First-principles data

Calculations on ordered Ba0.5Ca0.5ZrO3 (space group P4/mmm, tetragonal) with PBE yield a formation energy of -3.2 eV/atom. Calculations on AlTlNa2Te4 (space group I-42m, tetragonal) with derived from perturbation theory for the dielectric response (r2SCAN) yield a largest principal refractive index of 3.44 and a mean Born charge of Tl of 3.32 e. Calculations on ordered Mg0.5Cd0.5Te (space group P-4m2, tetragonal) with LDA yield a volume of 33 Å³/atom. With r2SCAN+rVV10, we obtain for Li2GeSiO5 (space group Cm, monoclinic) an energy above competing phases of 132 meV/atom. Calculations on MgLi2SiSe4 (space group P-42c, tetragonal) with r2SCAN+rVV10 yield a volume of 23 Å³/atom. With vdW-DF, we obtain for RuC2 (space group Pmmn) (on the lattice of RuB2) a density of states within about 0.4 eV of the Fermi level of 0.434 states/eV per atom. Calculations on ordered Hf0.75Zr0.25N (space group P-6m2, hexagonal) with PBEsol (remark: without LO-TO splitting) yield a highest zone-center phonon frequency of 659 cm-1. Calculations on Sn2N2S (space group Immm, orthorhombic) with SevenNet-l3i5 (machine-learned potential) (remark: without LO-TO splitting) yield a highest zone-center phonon frequency of 642 cm-1. With r2SCAN, for the best-conducting or the mean polarisation, we obtain for MgPdIn (space group F-43m) an energy of the lowest plasmon for the best-conducting or the mean polarisation of 7.14 eV. With r2SCAN, we obtain for SrB6 (space group Pm-3m, cubic) a density of 3.44 g/cm³, an energy above competing phases of -254 meV/atom, a cohesive energy of 6.09 eV/atom and a states at Fermi level of 0.01 per eV per atom. In the lab, it shows a density of 3.39 g/cm³. Calculations on Al2InGaO6 (space group R3) (-0.8% uniaxial strain along [11-20]) with HSE06@PBE yield a calculated smallest direct gap of 4.813 eV. With r2SCAN, we obtain for HfTa3C4 (space group I4/mmm, tetragonal) a lowest optical phonon at the zone centre (negative if imaginary) of 104.0 cm⁻¹.